At the r²SCAN level, Pd4Cu3Sb in Pmma shows a bare plasma frequency ω_pl of 4.47 eV, a r.m.s. Fermi speed of 5.84 ×10⁵ m/s, a product of electrical resistivity ρ and carrier mean free path λ of 15.3 ×10⁻¹⁶ Ω m², a minimum plasma frequency of 4.17 eV, a max. plasma freq. of 4.88 eV and a ρ × λ (best axis) of 12.5 ×10⁻¹⁶ Ω m².
According to r²SCAN, L11 PdAg has a bare plasma frequency ω_pl of 6.41 eV, a r.m.s. Fermi speed of 7.10 ×10⁵ m/s, a product of electrical resistivity ρ and carrier mean free path λ of 9.52 ×10⁻¹⁶ Ω m², a minimum plasma frequency of 5.95 eV, a max. plasma freq. of 6.64 eV and a ρ × λ (best axis) of 8.18 ×10⁻¹⁶ Ω m².
According to r²SCAN, TaNiAu2 in P4mm has a bare plasma frequency ω_pl of 5.42 eV, a r.m.s. Fermi speed of 5.37 ×10⁵ m/s, a product of electrical resistivity ρ and carrier mean free path λ of 9.57 ×10⁻¹⁶ Ω m², a minimum plasma frequency of 4.84 eV, a max. plasma freq. of 5.69 eV and a ρ × λ (best axis) of 8.19 ×10⁻¹⁶ Ω m².
According to r²SCAN, Sr3PtGa3Ge2 in P-62m has a bare plasma frequency ω_pl of 2.96 eV, a r.m.s. Fermi speed of 4.67 ×10⁵ m/s, a product of electrical resistivity ρ and carrier mean free path λ of 29.3 ×10⁻¹⁶ Ω m², a minimum plasma frequency of 2.24 eV, a max. plasma freq. of 3.26 eV and a ρ × λ (best axis) of 24.5 ×10⁻¹⁶ Ω m².